Computed values

When CsSc7Ir4Pt4Al3Te2 (Pmmm) is calculated with DFT (r2SCAN), the unit cell volume (21 atoms) is 428.8 Å³ and the volume per atom is 20.42 Å³. When W2Si3C5 (I-4m2) is calculated with DFT (LDA), the unit cell volume (Z = 2) is 225.1 Å³. We ran r2SCANh on Zn5TeSe4 (I-4m2) and found that its unit cell volume (20 atoms) is 476.8 Å³ and its volume per atom is 23.84 Å³. We ran optB88-vdW on HfS2 (Pa-3) and found that its unit cell volume (Z = 4) is 244.7 Å³. When LiBa24Sb6I29 (Cm) is calculated with HSEsol, the unit cell volume (Z = 2) is 5700 Å³. When MgCuAgI4 (C2) is calculated with PET-OMat-S (machine-learned potential), the unit cell volume is 509.5 Å³ and the number of formula units Z is 2. When Ag2RhSiSe5 (P21) is calculated with r2SCAN+rVV10, the unit cell volume is 1614 Å³, the number of formula units Z is 8 and the volume per atom is 22.42 Å³. We ran DFT (PBEsol) on Fe2Ge (I4/mmm) and found that its unit cell volume (Z = 2) is 71.83 Å³ and its volume per atom is 11.97 Å³.